Task: estimate the r²SCAN+D3(BJ) result for the (100) SnIrBaGe surface (P4/nmm) (film thickness 10.5 Å).
Answer: work function 2.81 eV

Task: estimate the r²SCAN result for the (20-25) Mo6Nb surface (R-3m).
Answer: work function 3.88 eV

Task: estimate the r²SCAN result for the (311) surface of LiRu2Si (Fm-3m).
Answer: work function 3.44 eV

Task: estimate the r²SCAN result for the (001) surface of YIr2Si2 (P4/nmm) (ending in Y over Ir).
Answer: work function 2.45 eV

Task: estimate the r²SCAN result for the (0001) surface of LaRh3Ga2 (P6/mmm) (ending in 3 Rh over LaGa2).
Answer: work function 4.76 eV

Q: What does r²SCAN give for the (11-21) Mn3Ti3SiAs2 surface (P-62m) (MnSi termination above Ti)?
A: The work function is 4.20 eV.

Q: What does r²SCAN give for the (100) Pd3RaP2 surface (C2/m)?
A: The work function is 2.87 eV.

Task: estimate the r²SCAN result for the (101) Cu3Y5 surface (P4/mmm) (a half-occupied layer of Cu termination above Cu and Y).
Answer: work function 3.50 eV

Q: What does MS0 give for a 2D form of TaHfS2Se2 (C2/m) (thickness of 2 layers) (remark: doubtful)?
A: The work function is 5.09 eV.

Task: estimate the r²SCAN result for the (10-10) TlGd2 surface (P63/mmc).
Answer: work function 3.11 eV

Task: estimate the r²SCAN result for the (0001) La4SiO2 surface (R-3m).
Answer: work function 3.42 eV

Q: What does r²SCAN give for the (111) AlRhRuZr surface (F-43m) (Zr termination above Ru)?
A: The work function is 2.78 eV.